DFT results

Crystal	Symmetry	Method	Result
Bi5MnFe4O15	P1	r2SCAN+U	Mn-site μ$_{spin}$ magnitude (incl. SOC) 3.26 μ_B; Fe-site μ$_{spin}$ magnitude (incl. SOC) 3.88 μ_B
CoPt5	C2/m	r²SCAN	Co-site μ$_{spin}$ magnitude (incl. SOC) 2.27 μ_B; total spin moment (SOC included) 3.32 μB per formula unit
Gd2AlSiI2	P3m1	r2SCAN+rVV10	Gd-site μ$_{spin}$ magnitude (incl. SOC) 7.08 μ_B
CoNbPtV	Pmmm, no. 47	r²SCAN	V-site μ$_{spin}$ magnitude (incl. SOC) 1.06 μ_B; Co-site μ$_{spin}$ magnitude (incl. SOC) 1.34 μ_B
CrF$_{6}$Rb$_{2}$Tl	Fm$\bar{3}$m, no. 225	r2SCAN+U	Cr-site μ$_{spin}$ magnitude (incl. SOC) 2.41 μ_B
EuOsGeSi	P21/m	r²SCAN	Eu-site μ$_{spin}$ magnitude (incl. SOC) 6.63 μ_B
Au$_{12}$CrZn$_{3}$	P4/mmm, no. 123	r²SCAN	Cr-site μ$_{spin}$ magnitude (incl. SOC) 3.88 μ_B; total spin moment (SOC included) 4.61 μB per formula unit
PuCm$_{6}$O$_{12}$	R$\bar{3}$, no. 148	r²SCAN	Pu-site μ$_{spin}$ magnitude (incl. SOC) 2.73 μ_B; Cm-site μ$_{spin}$ magnitude (incl. SO coupling) 6.03 μ_B; total spin moment (SOC included) 42.80 μB per formula unit
Co$_{2}$PtSc$_{4}$	R$\bar{3}$m, no. 166	r²SCAN	Co-site μ$_{spin}$ magnitude (incl. SOC) 1.00 μ_B
F$_{8}$NpSrTl$_{2}$	Pmmm, no. 47	r2SCAN+U	Np-site μ$_{spin}$ magnitude (incl. SOC) 2.50 μ_B; total spin moment (SOC included) 2.88 μB per formula unit
S$_{4}$ThU$_{3}$	Cmmm, no. 65	r²SCAN	U-site μ$_{spin}$ magnitude (incl. SOC) 2.17 μ_B; total spin moment (SOC included) 2.38 μB per formula unit
K$_{4}$La$_{3}$NpTe$_{8}$	R$\bar{3}$m, no. 166	r2SCAN+rVV10	Np-site μ$_{spin}$ magnitude (incl. SOC) 3.72 μ_B; total spin moment (SOC included) 3.88 μB per formula unit
FeO$_{16}$P$_{4}$Sb$_{3}$	Pm, no. 6	r2SCAN+U	Fe-site μ$_{spin}$ magnitude (incl. SOC) 3.90 μ_B
Ni$_{5}$Pt$_{6}$Sb	Immm, no. 71	r²SCAN	Pt-site μ$_{spin}$ magnitude (incl. SOC) 0.23 μ_B; total spin moment (SOC included) 5.33 μB per formula unit
AsMn$_{2}$Sb	P$\bar{6}$m2, no. 187	r²SCAN	Mn-site μ$_{spin}$ magnitude (incl. SOC) 3.84 μ_B; Sb-site μ$_{spin}$ magnitude (incl. SOC) 0.18 μ_B; As-site μ$_{spin}$ magnitude (incl. SOC) 0.15 μ_B; total spin moment (SOC included) 7.49 μB per formula unit
CeLuCu2O2Te2	P4mm	r²SCAN	Ce-site μ$_{spin}$ magnitude (incl. SOC) 0.89 μ_B; total spin moment (SOC included) 0.99 μB per formula unit
Am$_{2}$O$_{6}$ScTa	P2$_{1}$/c, no. 14	r²SCAN	Am-site μ$_{spin}$ magnitude (incl. SOC) 5.89 μ_B
MnO$_{3}$Ra	P6$_{3}$/mmc, no. 194	r2SCAN+U	Mn-site μ$_{spin}$ magnitude (incl. SOC) 2.55 μ_B
Mg5HfPd4	P4/mmm	r²SCAN	Hf-site μ$_{spin}$ magnitude (incl. SOC) 0.39 μ_B
GaGdI	P$\bar{3}$m1, no. 164	r2SCAN+rVV10	Gd-site μ$_{spin}$ magnitude (incl. SOC) 7.09 μ_B
Br$_{8}$Li$_{2}$NpSr	P$\bar{1}$, no. 2	r2SCAN+rVV10	Np-site μ$_{spin}$ magnitude (incl. SOC) 2.81 μ_B; total spin moment (SOC included) 2.88 μB per formula unit
Ac$_{2}$CrO$_{6}$Sc	P2$_{1}$/c, no. 14	r2SCAN+U	Cr-site μ$_{spin}$ magnitude (incl. SOC) 2.40 μ_B
Ca$_{2}$IrNi$_{3}$	R$\bar{3}$m, no. 166	r²SCAN	Ni-site μ$_{spin}$ magnitude (incl. SOC) 0.19 μ_B; total spin moment (SOC included) 0.51 μB per formula unit
FePd$_{6}$Pt$_{2}$	P4$_{2}$/mnm, no. 136	r²SCAN	Fe-site μ$_{spin}$ magnitude (incl. SOC) 3.57 μ_B; Pd-site μ$_{spin}$ magnitude (incl. SOC) 0.33 μ_B; Pt-site μ$_{spin}$ magnitude (incl. SOC) 0.42 μ_B; total spin moment (SOC included) 6.18 μB per formula unit